[r²SCAN+U] Ca2CuO3 [Immm, #71]: cell volume = 149.2 Å³, number of atoms in the cell = 12